DFT results

Calculations on Cs₂LiScSb₂ [Ibam, No. 72] with r²SCAN+rVV10 yield a mean Bader charge (Cs) of 0.69 e, a mean Bader charge (Li) of 0.87 e, a mean Bader charge (Sc) of 1.55 e and a mean Bader charge (Sb) of -1.90 e.

Calculations on V₂Ru₃In [P4/mmm, No. 123] with DFT-r2SCAN yield a mean Bader charge (V) of 1.17 e, a mean Bader charge (Ru) of -0.91 e and a mean Bader charge (In) of 0.40 e.